Simulation summary

crystal & space group & method & result \\
\hline
VAu2 & Immm & r²SCAN & Neel temperature 397 K; mean field temperature 523 K; Curie Weiss temperature -773 K; magnon bandwidth 145 meV; fastest magnon speed 62 km/s \\
triclinic BaAuF₆ & P-1, no. 2 & r²SCAN & Neel temperature 6.3 K; mean field temperature 19 K; Curie Weiss temperature -19 K; magnon bandwidth 10 meV; fastest magnon speed 10 km/s; slowest magnon speed 0.32 km/s \\